r2SCAN run on Zr2FeCo (space group Fm-3m) finished: elastic constant (C11) = 246 GPa, elastic constant (C12) = 75.4 GPa, elastic constant (C44) = 54.1 GPa
r²SCAN+U run on MgMn2(BO3)2 (space group R-3) finished: elastic constant (C11) = 306 GPa, elastic constant (C12) = 120 GPa, elastic constant (C13) = 64.5 GPa, elastic constant (C33) = 185 GPa, elastic constant (C44) = 37.7 GPa, elastic constant (C14) = -22.3 GPa
r²SCAN+rVV10 run on KI (space group Fm-3m) finished: elastic constant (C11) = 36.0 GPa, elastic constant (C12) = 3.0 GPa, elastic constant (C44) = 3.8 GPa [observed: C11 26.7 GPa (single crystal, 293 K, ultrasonic), C12 4.3 GPa (cubic, single crystal, 298 K), C44 3.69 GPa (single crystal, 300 K)]
r²SCAN+rVV10 run on Ba5Ga2Se8 (space group Cmce) finished: elastic constant (C44) = 16.2 GPa, elastic constant (C55) = 22.8 GPa, elastic constant (C66) = 24.2 GPa
r2SCAN run on Ta4V9 (space group R-3m) finished: elastic constant (C11) = 270 GPa, elastic constant (C12) = 167 GPa, elastic constant (C13) = 155 GPa, elastic constant (C33) = 268 GPa, elastic constant (C44) = 45.2 GPa, elastic constant (C14) = -1.3 GPa
r2SCAN run on CsSb(PO4)2 (space group P-3) finished: elastic constant (C15) = -0.2 GPa
r2SCAN run on Y5Cu2Te (space group I4/mcm) finished: elastic constant (C11) = 91.8 GPa, elastic constant (C12) = 45.1 GPa, elastic constant (C13) = 44.1 GPa, elastic constant (C33) = 93.7 GPa, elastic constant (C44) = 39.1 GPa, elastic constant (C66) = 18.1 GPa
r2SCAN run on Fe5Co2 (space group P-1) finished: elastic constant (C24) = -1.1 GPa, elastic constant (C25) = -25.8 GPa, elastic constant (C26) = -14.9 GPa, elastic constant (C34) = -2.8 GPa, elastic constant (C35) = 24.4 GPa, elastic constant (C36) = 17.2 GPa
r2SCAN run on Ga3AlN4 (space group Cm) finished: elastic constant (C11) = 367 GPa, elastic constant (C12) = 106 GPa, elastic constant (C13) = 127 GPa, elastic constant (C22) = 375 GPa, elastic constant (C23) = 126 GPa, elastic constant (C33) = 350 GPa
r2SCAN run on V6MoAl (space group Amm2) finished: elastic constant (C11) = 271 GPa, elastic constant (C12) = 151 GPa, elastic constant (C13) = 156 GPa, elastic constant (C22) = 278 GPa, elastic constant (C23) = 144 GPa, elastic constant (C33) = 272 GPa
r2SCAN run on Ca2CoZnN (space group P4/mmm) finished: elastic constant (C11) = 134 GPa, elastic constant (C12) = 12.3 GPa, elastic constant (C13) = 28.7 GPa, elastic constant (C33) = 254 GPa, elastic constant (C44) = 41.0 GPa, elastic constant (C66) = 16.0 GPa
r2SCAN run on MgAu2 (space group I4/mmm) finished: elastic constant (C11) = 107 GPa, elastic constant (C12) = 102 GPa, elastic constant (C13) = 103 GPa, elastic constant (C33) = 169 GPa, elastic constant (C44) = 45.3 GPa, elastic constant (C66) = 57.1 GPa
r2SCAN run on K2Cd(SeO3)2 (space group R-3m) finished: elastic constant (C11) = 108 GPa, elastic constant (C12) = 43.6 GPa, elastic constant (C13) = 24.6 GPa, elastic constant (C33) = 70.9 GPa, elastic constant (C44) = 13.5 GPa, elastic constant (C14) = -1.0 GPa
r²SCAN+rVV10 run on C8H9NS (space group P21/c) finished: elastic constant (C46) = -2.5 GPa
r²SCAN+rVV10 run on HfZr2Se6 (space group P-3m1) finished: elastic constant (C11) = 121 GPa, elastic constant (C12) = 24.6 GPa, elastic constant (C13) = 8.9 GPa, elastic constant (C33) = 37.9 GPa, elastic constant (C44) = 11.3 GPa, elastic constant (C14) = -3.3 GPa
r2SCAN run on Nb3VMo4 (space group Pmmm) finished: elastic constant (C44) = 122 GPa, elastic constant (C55) = 55.2 GPa, elastic constant (C66) = 49.9 GPa
r2SCAN run on Ga2S3 (space group P6122) finished: elastic constant (C11) = 83.7 GPa, elastic constant (C12) = 28.7 GPa, elastic constant (C13) = 19.8 GPa, elastic constant (C33) = 58.5 GPa, elastic constant (C44) = 23.4 GPa
r²SCAN+rVV10 run on Sc4Bi2SbSe (space group P2/m) finished: elastic constant (C11) = 127 GPa, elastic constant (C12) = 38.3 GPa, elastic constant (C13) = 51.6 GPa, elastic constant (C22) = 124 GPa, elastic constant (C23) = 51.8 GPa, elastic constant (C33) = 114 GPa
r2SCAN run on La4RuIr2 (space group C2/m) finished: elastic constant (C44) = 18.9 GPa, elastic constant (C55) = 25.1 GPa, elastic constant (C66) = 16.2 GPa, elastic constant (C15) = 11.7 GPa, elastic constant (C25) = -8.3 GPa, elastic constant (C35) = 9.0 GPa
r²SCAN+rVV10 run on Y6RuI10 (space group P-1) finished: elastic constant (C11) = 45.5 GPa, elastic constant (C12) = 10.0 GPa, elastic constant (C13) = 9.4 GPa, elastic constant (C22) = 44.8 GPa, elastic constant (C23) = 10.8 GPa, elastic constant (C33) = 41.3 GPa
r²SCAN+U run on AgCr3O8 (space group C2/m) finished: elastic constant (C44) = 26.1 GPa, elastic constant (C55) = 31.2 GPa, elastic constant (C66) = 33.4 GPa, elastic constant (C15) = 16.8 GPa, elastic constant (C25) = 10.7 GPa, elastic constant (C35) = 14.3 GPa
r²SCAN+U+rVV10 run on CsW3Br3Cl4 (space group P-31c) finished: elastic constant (C11) = 26.3 GPa, elastic constant (C12) = 10.3 GPa, elastic constant (C13) = 10.5 GPa, elastic constant (C33) = 20.5 GPa, elastic constant (C44) = 8.3 GPa, elastic constant (C15) = 4.4 GPa
r2SCAN run on BaCu4As2 (space group R-3m) (remark: elastically unstable) finished: elastic constant (C11) = 149 GPa, elastic constant (C12) = 65.8 GPa, elastic constant (C13) = 43.6 GPa, elastic constant (C33) = 144 GPa, elastic constant (C44) = 6.8 GPa, elastic constant (C14) = 25.8 GPa
r2SCAN run on IrPd3Ga4 (space group R3) finished: elastic constant (C15) = -0.2 GPa
r2SCAN run on Y6BiAs2P3 (space group C2/m) finished: elastic constant (C46) = -8.8 GPa
r2SCAN run on Y3AuO (space group Cmcm) finished: elastic constant (C11) = 152 GPa, elastic constant (C12) = 66.0 GPa, elastic constant (C13) = 65.6 GPa, elastic constant (C22) = 139 GPa, elastic constant (C23) = 62.6 GPa, elastic constant (C33) = 135 GPa
r2SCAN run on Nb2BC (space group Cmcm) finished: elastic constant (C11) = 491 GPa, elastic constant (C12) = 163 GPa, elastic constant (C13) = 175 GPa, elastic constant (C22) = 464 GPa, elastic constant (C23) = 153 GPa, elastic constant (C33) = 522 GPa
r2SCAN run on WNi2Rh6 (space group C2/m) finished: elastic constant (C46) = 2.3 GPa
r2SCAN run on Sr3PtZn (space group P2_1/m) finished: elastic constant (C44) = 14.5 GPa, elastic constant (C55) = 8.9 GPa, elastic constant (C66) = 13.9 GPa, elastic constant (C15) = 9.6 GPa, elastic constant (C25) = -4.0 GPa, elastic constant (C35) = -1.5 GPa
r²SCAN+U run on sarcopside-type Co3(PO4)2 finished: elastic constant (C44) = 62.7 GPa, elastic constant (C55) = 43.7 GPa, elastic constant (C66) = 43.4 GPa, elastic constant (C15) = -22.5 GPa, elastic constant (C25) = -16.2 GPa, elastic constant (C35) = -13.4 GPa
r2SCAN run on Zr5Si3 (space group I4/mcm) finished: elastic constant (C11) = 274 GPa, elastic constant (C12) = 58.8 GPa, elastic constant (C13) = 86.7 GPa, elastic constant (C33) = 177 GPa, elastic constant (C44) = 79.3 GPa, elastic constant (C66) = 87.9 GPa
r2SCAN run on Ba3Ca5 (space group Cmmm) finished: elastic constant (C44) = 11.6 GPa, elastic constant (C55) = 14.9 GPa, elastic constant (C66) = 9.8 GPa